Computed values

Formula & Space group & System & Method & Result \\
\hline
Tl2SCl6 & Fm-3m & - & AK13 & average high-frequency dielectric constant 4.021; mean long-wavelength refractive index 2.005; optical birefringence (extraordinary minus ordinary) 0.000 \\
GaPSe2S2 & P222, no. 16 & - & r²SCAN+rVV10 & occupation n_4s per Ga atom 1.0; mean energy of the filled gallium 4s states measured from the valence band edge -7.50 eV; occupation n_4p per Ga atom 1.7; occupation n_3p per P atom 2.8; occupation n_4p per Se atom 4.4; mean energy of the filled selenium 4p states measured from the valence band edge -2.43 eV \\
SrCa6Ag2 & C2/m & - & r2SCAN meta-GGA & main component Vzz of the EFG tensor at Sr -1.91 ×10²¹ V/m²; strontium electric field gradient (EFG) asymmetry parameter 0.43; magnitude of CQ(Sr) 14.1 MHz; highest-frequency Sr NQR line 2.31 MHz; main component Vzz of the EFG tensor at Ag 3.13 ×10²¹ V/m²; silver electric field gradient (EFG) asymmetry parameter 0.47 \\
Ba4SiGeTe4Se4 & Pm & - & DFT (PBEsol) & calculated direct gap Eg,dir 0.716 eV \\
MgZn2V2O8 & C2/m & - & HISS & V/N 10.9 A^3/atom \\
Hg2Zn5S5Se2 & R3m & +1.6% biaxial strain in the (0001) plane & DFT (PBEsol) & hole eff. mass (directional harmonic avg.) 0.262 m0; energy difference ΔE with respect to the unstrained lattice 3.887 meV/atom; average in-plane stress (σxx + σyy)/2 (tensile > 0) 1.846 GPa \\
intermetallic La12Ni6Zn & Im-3, no. 204 & - & anisotropic Eliashberg theory in r²SCAN & anisotropic Migdal–Eliashberg critical temperature Tc (r²SCAN, SOC-corrected where applicable) 4.6 K \\
lanthanum yttrium rhodium oxide La2YRhO6 & P2_1/c, no. 14 & - & r2SCAN meta-GGA & single-crystal elastic constant C46 5.0 GPa \\